Computed values

ZrAl3/O-terminated diamond(001) Schottky junction by DFT (r2SCAN) => interfacial energy -3.19 J m-2